DFT results

Q: What does HSE06 give for monoclinic zinc gallium chloride ZnGa2Cl4 in P21/c?
A: The theoretical direct band gap is 4.52 eV and the theoretical band gap including spin-orbit coupling is 4.51 eV.

Q: What does HSE06 give for trigonal ordered MgI0.5Br1.5 in P-3m1?
A: The theoretical direct band gap is 5.28 eV, the theoretical band gap including spin-orbit coupling is 5.00 eV and the theoretical direct band gap with SOC is 5.00 eV.